{"compound": "Pmc21 ScAlN2(010) [wurtzite (10-10)] on F-43m CdS(110)", "method": "r2SCAN+rVV10", "work of separation [J/m²]": 1.40, "shortest distance across [Å]": 2.17, "interface dipole [eV]": -1.81}
{"compound": "Na6Zn(SO4)4·2H2O", "space_group": "P-1", "method": "r2SCAN", "energy above hull [meV/atom]": 0.0, "cohesive energy [eV/atom]": 4.17, "density [g/cm³]": 2.79}
{"compound": "yttrium niobium oxide Y3NbO7", "space_group": "P-1", "system": "(-112)-oriented surface, O termination above O and O", "method": "r2SCAN", "surface energy [J/m2]": 0.9}
{"compound": "CsNa2SbCl6", "space_group": "R3", "method": "r2SCAN+rVV10 shifted to the HSE06 gap", "refractive index at long wavelengths": 1.83, "electronic permittivity": 3.34, "refractive index at 589 nm": 1.88, "birefringence at long wavelengths": 0.018, "birefringence at 589 nm": 0.024, "Abbe number": 19}
{"compound": "Ta2OsIr intermetallic", "space_group": "P4/mmm", "method": "PBEsol", "shear modulus [GPa]": 88, "Young's modulus [GPa]": 240}
{"compound": "barium gallium silicide BaGaSi", "space_group": "P-6m2", "method": "r2SCAN", "unscreened plasma energy of free electrons [eV]": 3.48, "least unscreened plasma energy over polarisations [eV]": 2.25, "lowest plasmon [eV]": 11.34, "interband onset [eV]": 0.69, "sunlight absorbed by an opaque piece [%]": 59, "daylight through a 10 nm film [%]": 30}
{"compound": "orthorhombic thallium fluoride (001)/cubic lead fluoride (110) junction", "method": "r2SCAN+rVV10", "work of separation [J/m²]": 0.33, "shortest distance across [Å]": 2.69, "interface dipole [eV]": -0.20}
{"compound": "Pb8Ti15TcO39N", "space_group": "Pm", "system": "(100)-oriented surface", "method": "r2SCAN", "surface energy [J/m2]": 0.5}
{"compound": "PbBr3", "space_group": "C2/m", "method": "r2SCAN+rVV10", "nearest neighbours (Br–Br) [Å]": 2.44, "nearest neighbours (Pb–Br) [Å]": 2.89}
{"compound": "rhombohedral BaBiO3", "system": "Cl at the O position", "method": "DD-RSH-CAM", "transition level above valence band (+1/-1) [eV]": 0.72, "transition level below conduction band (+1/-1) [eV]": 0.22}
{"compound": "Sr2Rh3AuSn4 intermetallic", "space_group": "P-4m2", "method": "r2SCAN", "interband ε2 (3 eV)": 6.1, "interband ε2 (5 eV)": 6.4}
{"compound": "In4S4TeSe", "space_group": "Imm2", "system": "+3% shear strain between [010] and [001]", "method": "PBEsol", "lowest optical phonon at the zone centre (negative if imaginary) [cm⁻¹]": 32.47, "mean electronic relative permittivity": 5.638, "long-wavelength refractive index (mean over directions)": 2.374}
{"compound": "Ba2MgAg3Sn4", "space_group": "C222", "system": "Al substituting for Sn (site 1 of 3), 1 in 12", "method": "PBEsol", "density of states within about 0.4 eV of the Fermi level [states/eV per atom]": 0.421}
{"compound": "CuAg2Au intermetallic", "space_group": "I4/mmm", "method": "r2SCAN", "volume [Å³/atom]": 16}
{"compound": "cobalt vanadium selenide CoV2Se4", "space_group": "C2/m", "method": "r2SCAN", "nearest neighbours (V–Se) [Å]": 2.46, "nearest neighbours (Co–Se) [Å]": 2.51}
{"compound": "Zr4Ru5In intermetallic", "space_group": "P4/mmm", "method": "r2SCAN", "bulk modulus [GPa]": 189}
{"compound": "lanthanum iridium germanide LaIr2Ge2", "space_group": "I4/mmm", "method": "r2SCAN", "nearest neighbours (Ir–Ge) [Å]": 2.47, "nearest neighbours (La–Ge) [Å]": 3.26}
{"compound": "La2PdSn8", "space_group": "P4/mmm", "method": "r2SCAN", "electrons per atom (filled shells, Sn 5s)": 1.5, "band centre from the Fermi level (filled shells, Sn 5s) [eV]": -7.20, "electrons per atom (filled shells, Sn 5p)": 2.4, "band centre from the Fermi level (filled shells, Sn 5p) [eV]": -3.09}
{"compound": "PmTiSbO6", "space_group": "P312", "method": "r2SCAN", "binding energy of a hydrogen-like donor [meV]": 70.1, "orbital radius of a hydrogen-like donor [Å]": 5.07, "static permittivity that screens a point charge": 20.6}
{"compound": "C2/m CuAl(001) on Fm-3m HoS(100)", "method": "r2SCAN+rVV10", "work of separation [J/m²]": 1.75, "shortest distance across [Å]": 2.43, "contact potential [eV]": 2.17}
{"compound": "La2(HPO3)3·H2O", "space_group": "C2/c", "system": "(001)-oriented surface, H termination above O, from the bulk band edges", "method": "r2SCAN", "surface ionization energy [eV]": 7.5}
{"compound": "lithium barium beryllium oxide Li2BaBe4O6", "space_group": "P4/ncc", "system": "at 300 K", "method": "r2SCAN", "cubic forces at classical thermal displacements percent of harmonic": 14, "four phonon percent of heat carrying phonons scattering": 7, "tunnelling percent of conductivity": 21}
{"compound": "cesium aluminum vanadium telluride Cs2AlVTe4", "space_group": "C2", "method": "PET-OMat-S (machine-learned potential)", "bulk modulus [GPa]": 9}
{"compound": "sodium vanadium iodide Na6VI8", "space_group": "Fm-3m", "method": "r2SCAN+U+rVV10", "energy above hull [meV/atom]": 15, "density [g/cm³]": 3.94, "formation energy with spin-orbit coupling [eV/atom]": -1.301}